Calculated properties

GGA-PBE run on Cs4Sn3PbI12 (cesium tin lead iodide) (Pm) finished: volume of the unit cell (20 atoms) = 951.9 Å³